DFT results

According to r²SCAN, Zr$_{3}$CdAl (Cmcm) has a total spin moment per formula unit of 0.00 μB.
At the LDA+U level, MnSeO4 (Cmcm) (remark: other calculations of this phase find no net moment) shows a total spin moment per formula unit of 5.00 μB.
At the r²SCAN level, SrFe$_{6}$Sb (P4/nmm) (remark: the magnetic order is undecided) shows a total spin moment per formula unit of 0.00 μB.
At the r²SCAN+rVV10 level, Sb$_{4}$Se$_{5}$S (P$\bar{3}$m1) shows a total spin moment per formula unit of 0.00 μB.
According to HSE, Ba$_{4}$Sr$_{2}$Ta$_{2}$O$_{11}$ (Amm2) has a total spin moment per formula unit of 0.00 μB.
At the HSE level, MgCr3VTe8 (R3m) (remark: another spin order may be lower) shows a total spin moment per formula unit of 9.59 μB.
At the r²SCAN+U+rVV10 level, GaV$_{3}$O$_{9}$ (C2/c) shows a total spin moment per formula unit of 0.00 μB.
At the r²SCAN level, Ta$_{3}$BeB$_{5}$ (R32) shows a total spin moment per formula unit of 0.00 μB.
According to vdW-DF-cx, MgCoF$_{4}$ (Cmmm) (remark: another spin order may be lower) has a total spin moment per formula unit of 3.0 μB.
At the r²SCAN level, RbAlTiO$_{4}$ (Imm2) shows a total spin moment per formula unit of 0.00 μB.
According to GGA-PBEsol, GdPd3B (Pm-3m) (remark: other calculations of this phase find no net moment) has a total spin moment per formula unit of 7.08 μB.
At the GGA-PBE level, CaSn2F6 (Pmn21) shows a total spin moment per formula unit of 0.00 μB.
According to DFT-LDA, VZrPt$_{2}$S$_{8}$ (P3m1) (remark: another spin order may be lower) has a total spin moment per formula unit of 1.07 μB.
At the r²SCAN+rVV10 level, LiMnO$_{4}$ (Cmcm) shows a total spin moment per formula unit of 0.00 μB.
According to r²SCAN, K$_{2}$LaNb$_{2}$O$_{7}$ (I4/mmm) has a total spin moment per formula unit of 0.00 μB.
According to r²SCAN, RbSb(BF$_{4}$)F$_{3}$ (R3) has a total spin moment per formula unit of 0.00 μB.
According to r²SCAN, PbHfF6 (R-3) has a total spin moment per formula unit of 0.00 μB.
According to r²SCAN, Fe$_{2}$NiPdN (P4/mmm) has a total spin moment per formula unit of 6.62 μB.
According to GGA-PBEsol, Fe$_{3}$CoPt$_{8}$ (P2/m) (remark: not the ground state) has a total spin moment per formula unit of 13.84 μB.
At the HSE level, 1T-MnSe$_{2}$ shows a total spin moment per formula unit of 3.00 μB.
According to r²SCAN+U, Lu$_{4}$Co$_{3}$RuO$_{14}$ (R$\bar{3}$m) has a total spin moment per formula unit of 0.00 μB.
At the DFT-LDA level, FeCo$_{2}$Ni$_{3}$ (P2/m) (remark: another spin order may be lower) shows a total spin moment per formula unit of 7.45 μB.
At the r²SCAN+rVV10 level, Ra$_{2}$AuP (Fm$\bar{3}$m) shows a total spin moment per formula unit of 0.00 μB.
At the r²SCAN+rVV10 level, CsCuZnS$_{2}$ (I$\bar{4}$m2) shows a total spin moment per formula unit of 0.00 μB.
At the r²SCAN level, Ti$_{6}$AlSi (P$\bar{6}$m2) shows a total spin moment per formula unit of 0.00 μB.
At the r²SCAN+rVV10 level, CsAg$_{3}$Se$_{2}$ (C2/m) shows a total spin moment per formula unit of 0.00 μB.
At the PBE+U level, AgCuVF6 (P42nm) (remark: another spin order may be lower) shows a total spin moment per formula unit of 1.00 μB.
According to r²SCAN, UCuPO (P4/nmm) has a total spin moment per formula unit of 0.00 μB.
At the r²SCAN level, In$_{3}$Ta$_{3}$O$_{6}$(BO$_{3}$)$_{2}$ (P31m) shows a total spin moment per formula unit of 0.00 μB.
According to r²SCAN, K$_{5}$Fe$_{8}$S$_{10}$ (I4/m) (remark: the magnetic order is undecided) has a total spin moment per formula unit of 0.97 μB.
According to GGA-PBEsol, Hf$_{3}$Zr$_{2}$N$_{4}$ (C2/m) has a total spin moment per formula unit of 0.00 μB.
According to PBE+U, Tl2MnF6 (P42/mnm) (remark: another spin order may be lower) has a total spin moment per formula unit of 4.29 μB.